Calculated properties

Formula; Space group; Functional; Result
CdInPS; R3m, rhombohedral; HSE06; "unit cell volume (hexagonal axes, Z = 3) 307.3 Å³; volume per atom 25.61 Å³"
Sr2Pd2Ga; Immm, orthorhombic; LDA; "unit cell volume 225.1 Å³; number of formula units Z 2"
BaHfNi4Al6; P6/mmm, hexagonal; PBEsol; "unit cell volume 190.9 Å³; number of atoms in the cell 12"
Ba2La2O5; P4/mmm, tetragonal; LDA; "unit-cell volume (9 atoms) 176.2 Å³; volume per atom 19.57 Å³"
HfWO4; P21/c, monoclinic; LDA; "unit cell volume 138.9 Å³; number of formula units Z 2; volume per atom 11.57 Å³"
zinc hexafluorogermanate (ZnGeF6); Fm-3m, cubic; r²SCAN; unit cell volume (Z = 4) 440.3 Å³
Zn4Ge3Mo3O16; Pmc21, orthorhombic; r2SCANh; volume of the conventional unit cell (52 atoms) 549.6 Å³
C15 ScAl2; Fd-3m, cubic; PBEsol; "unit cell volume 427.2 Å³; number of atoms in the cell 24"